Simulation summary

We ran DFT (r2SCAN) on Cu69Hf31 glass (remark: a learned potential made the glass) and found that its Kubo–Greenwood electrical resistivity at 300 K is 165 μΩ·cm. When P24Ta15Ti46Zr15 glass is calculated with DFT (r2SCAN) (remark: a learned potential made the glass), the Kubo–Greenwood electrical resistivity at 300 K is 201 μΩ·cm. We ran DFT (r2SCAN) on P18Pt8W74 glass (remark: a learned potential made the glass) and found that its Kubo–Greenwood electrical resistivity at 300 K is 165 μΩ·cm. When amorphous Ni65Ta30B5 is calculated with DFT (r2SCAN) (remark: a learned potential made the glass; some cells are partly ordered), the Kubo–Greenwood electrical resistivity at 300 K is 163 μΩ·cm. We ran DFT (r2SCAN) on B38Ni50W12 glass (remark: a learned potential made the glass) and found that its Kubo–Greenwood electrical resistivity at 300 K is 175 μΩ·cm.